Within r2SCAN+D4, CdS2O6F2 in P-3 is found to have a volume of the conventional unit cell (Z = 1) of 159.8 Å³.
Mg14CoCrO16 in Pmmm, #47 was studied in r2SCAN+U, where its volume of the conventional unit cell (Z = 1) equals 299.2 Å³ and its volume per atom equals 9.350 Å³.
Within r²SCAN, CaPd6Ge4 in P-6m2, #187 is found to have a volume of the conventional unit cell (Z = 1) of 180.4 Å³ and a volume per atom of 16.40 Å³.
Cs3RbAg2Bi2 in Pm was studied in PET-OMat-S+D3(BJ) (machine-learned potential), where its volume of the conventional unit cell (8 atoms) equals 336.0 Å³.
Zn2Hg3SeTe4 in C2, #5 was studied in r²SCAN, where its volume of the conventional unit cell equals 624.4 Å³ and its number of formula units Z equals 2.
Within r²SCAN, Li9Ca2AlNF13 in I4mm, #107 is found to have a volume of the conventional unit cell of 1932 Å³ and a number of atoms in the cell of 208.
Within MACE-MPA-0 (machine-learned potential), Mg6Au2Pd in P-3m1, #164 is found to have a volume of the conventional unit cell (9 atoms) of 168.5 Å³.
LaSc2NO2 in P-3m1, #164 was studied in r2SCAN+SOC, where its volume of the conventional unit cell (Z = 1) equals 77.40 Å³.